## bismuth zinc oxide (Bi<sub>2</sub>ZnO<sub>6</sub>) [P4<sub>2</sub>/mnm, No. 136], temperature: 300, grain: 50
r²SCAN results
remark: without scattering by electrons
r2SCAN Boltzmann-transport lattice thermal conductivity κ<sub>l</sub> along the best-conducting direction at 300 K: 7.94 W/mK
Tr(κ<sub>L</sub>)/3 of the isotopically pure material at 300 K (BTE, r2SCAN functional): 7.86 W/mK
lattice thermal conductivity along the a axis at 300 K from the Boltzmann transport equation with r2SCAN: 7.94 W/mK
b-axis lattice thermal conductivity at 300 K from the Boltzmann transport equation with r2SCAN: 7.94 W/mK
lattice thermal conductivity along the c axis at 300 K (BTE, r2SCAN): 7.60 W/mK

## lutetium scandium carbide (Lu<sub>2</sub>Sc<sub>2</sub>C<sub>3</sub>) [I2<sub>1</sub>3, No. 199], temperature: 300
r²SCAN results
r2SCAN Boltzmann-transport lattice thermal conductivity κ<sub>l</sub> along the best-conducting direction at 300 K: 5.30 W/mK
Tr(κ<sub>L</sub>)/3 of the isotopically pure material at 300 K (BTE, r2SCAN functional): 5.38 W/mK
Γ<sub>4ph</sub>/Γ<sub>total</sub> of heat-carrying phonons at 300 K (r2SCAN, BTE): 9.2 %
phonon MFP at 50% of cumulative κ<sub>L</sub> at 300 K from the Boltzmann transport equation with r2SCAN: 32.1 nm
lattice thermal conductivity along the a axis at 300 K from the Boltzmann transport equation with r2SCAN: 5.30 W/mK
b-axis lattice thermal conductivity at 300 K from the Boltzmann transport equation with r2SCAN: 5.30 W/mK

## P<sub>2</sub>O<sub>5</sub> [P4<sub>1</sub>2<sub>1</sub>2, No. 92], temperature: 300, grain: 20
r²SCAN results
r2SCAN Boltzmann-transport lattice thermal conductivity κ<sub>l</sub> along the best-conducting direction at 300 K: 26.42 W/mK
Tr(κ<sub>L</sub>)/3 of the isotopically pure material at 300 K (BTE, r2SCAN functional): 14.66 W/mK
Γ<sub>4ph</sub>/Γ<sub>total</sub> of heat-carrying phonons at 300 K (r2SCAN, BTE): 5.7 %
phonon MFP at 50% of cumulative κ<sub>L</sub> at 300 K from the Boltzmann transport equation with r2SCAN: 33.9 nm
lattice thermal conductivity along the a axis at 300 K from the Boltzmann transport equation with r2SCAN: 8.70 W/mK
b-axis lattice thermal conductivity at 300 K from the Boltzmann transport equation with r2SCAN: 8.70 W/mK

## Mg3CdS4 [P-43m]
r²SCAN results
r2SCAN Boltzmann-transport lattice thermal conductivity κ<sub>l</sub> along the best-conducting direction at 300 K: 12.83 W/mK

## zinc thorium nitride (ZnThN<sub>2</sub>) [Pnma, No. 62]
r²SCAN results
r2SCAN Boltzmann-transport lattice thermal conductivity κ<sub>l</sub> along the best-conducting direction at 300 K: 7.66 W/mK

## Pr<sub>2</sub>O<sub>2</sub>Se [P-3m1, No. 164]
r²SCAN results
r2SCAN Boltzmann-transport lattice thermal conductivity κ<sub>l</sub> along the best-conducting direction at 300 K: 14.80 W/mK

## thallium copper zirconium telluride (Tl<sub>2</sub>Cu<sub>2</sub>ZrTe<sub>4</sub>) [C222, No. 21]
r2SCAN+rVV10 results
r2SCAN Boltzmann-transport lattice thermal conductivity κ<sub>l</sub> along the best-conducting direction at 300 K: 0.39 W/mK

## BeW6O12 [R3], temperature: 300
r²SCAN results
r2SCAN Boltzmann-transport lattice thermal conductivity κ<sub>l</sub> along the best-conducting direction at 300 K: 19.45 W/mK
Tr(κ<sub>L</sub>)/3 of the isotopically pure material at 300 K (BTE, r2SCAN functional): 17.82 W/mK
Γ<sub>4ph</sub>/Γ<sub>total</sub> of heat-carrying phonons at 300 K (r2SCAN, BTE): 2.4 %
phonon MFP at 50% of cumulative κ<sub>L</sub> at 300 K from the Boltzmann transport equation with r2SCAN: 266.8 nm
lattice thermal conductivity along the a axis at 300 K from the Boltzmann transport equation with r2SCAN: 16.85 W/mK
b-axis lattice thermal conductivity at 300 K from the Boltzmann transport equation with r2SCAN: 16.85 W/mK

## cubic double perovskite Sr<sub>2</sub>AlTaO<sub>6</sub>, temperature: 300, grain: 20
r²SCAN results
r2SCAN Boltzmann-transport lattice thermal conductivity κ<sub>l</sub> along the best-conducting direction at 300 K: 9.45 W/mK
Tr(κ<sub>L</sub>)/3 of the isotopically pure material at 300 K (BTE, r2SCAN functional): 9.47 W/mK
Γ<sub>4ph</sub>/Γ<sub>total</sub> of heat-carrying phonons at 300 K (r2SCAN, BTE): 15.0 %
phonon MFP at 50% of cumulative κ<sub>L</sub> at 300 K from the Boltzmann transport equation with r2SCAN: 6.8 nm
lattice thermal conductivity along the a axis at 300 K from the Boltzmann transport equation with r2SCAN: 9.45 W/mK
b-axis lattice thermal conductivity at 300 K from the Boltzmann transport equation with r2SCAN: 9.45 W/mK

## cesium sodium gadolinium sulfide (CsNaGd<sub>2</sub>S<sub>4</sub>) [R-3m, No. 166], temperature: 300
r2SCAN+rVV10 results
remark: without scattering by spins
r2SCAN Boltzmann-transport lattice thermal conductivity κ<sub>l</sub> along the best-conducting direction at 300 K: 4.35 W/mK
Tr(κ<sub>L</sub>)/3 of the isotopically pure material at 300 K (BTE, r2SCAN functional): 3.49 W/mK
lattice thermal conductivity along the a axis at 300 K from the Boltzmann transport equation with r2SCAN: 4.35 W/mK
b-axis lattice thermal conductivity at 300 K from the Boltzmann transport equation with r2SCAN: 4.35 W/mK
lattice thermal conductivity along the c axis at 300 K (BTE, r2SCAN): 1.67 W/mK